Computed values

When Hf₄CuGa₃ [Pmm2] is calculated with r2SCAN meta-GGA, the elastic constant (C11) is 152 GPa, the elastic constant (C12) is 133 GPa, the elastic constant (C13) is 92.8 GPa, the elastic constant (C22) is 207 GPa, the elastic constant (C23) is 67.7 GPa and the elastic constant (C33) is 275 GPa.

When Ca₃La₃Ni₄ [Amm2] is calculated with r2SCAN meta-GGA, the elastic constant (C44) is 4.0 GPa, the elastic constant (C55) is 15.4 GPa and the elastic constant (C66) is 17.3 GPa.

We ran r²SCAN+rVV10 on TiP2S8 [P-4n2] and found that its elastic constant (C11) is 49.7 GPa, its elastic constant (C12) is 18.0 GPa, its elastic constant (C13) is 8.7 GPa, its elastic constant (C33) is 17.8 GPa, its elastic constant (C44) is 3.3 GPa and its elastic constant (C66) is 13.4 GPa.

When BaBi₂S₄ [Cc] is calculated with r²SCAN+rVV10, the elastic constant (C11) is 60.2 GPa, the elastic constant (C12) is 13.6 GPa, the elastic constant (C13) is 10.2 GPa, the elastic constant (C22) is 47.4 GPa, the elastic constant (C23) is 29.6 GPa and the elastic constant (C33) is 42.6 GPa.

When BABF (BaAl(BO₃)F₂) [P6̄2c] is calculated with r2SCAN meta-GGA, the elastic constant (C11) is 165 GPa, the elastic constant (C12) is 78.7 GPa, the elastic constant (C13) is 41.0 GPa, the elastic constant (C33) is 97.9 GPa and the elastic constant (C44) is 42.4 GPa.

We ran r²SCAN+U and HSE06 on betaII-lithium iron silicate and found that its elastic constant (C11) is 245 GPa, its elastic constant (C12) is 75.7 GPa, its elastic constant (C13) is 73.4 GPa, its elastic constant (C22) is 142 GPa, its elastic constant (C23) is 47.5 GPa and its elastic constant (C33) is 147 GPa.

We ran r²SCAN+rVV10 on Y₄BiSe₃ [Cmmm] and found that its elastic constant (C44) is 24.4 GPa, its elastic constant (C55) is 84.8 GPa and its elastic constant (C66) is 24.8 GPa.

When TlTcH₂Cl₈ [C2/m] is calculated with r²SCAN+rVV10, the elastic constant (C46) is 0.0 GPa.